Computed values

According to DFT-r2SCAN, Zr2Rh in Pnma has a states at the Fermi level of 0.77 per eV per atom.

At the DFT-r2SCAN level, intermetallic Pd3Al in I4/mcm, tetragonal shows a states at the Fermi level of 0.41 per eV per atom.